crystal & space group & functional & energy above hull (E$_{hull}$) [meV per atom] & atomization energy per atom [eV atom⁻¹] & theoretical density [g/cm³] & heat of formation with spin-orbit effects included [eV atom⁻¹] \\
\hline
KSn(SO4)F & P-1 & r²SCAN & 59 & 4.33 & 3.40 & -1.910 \\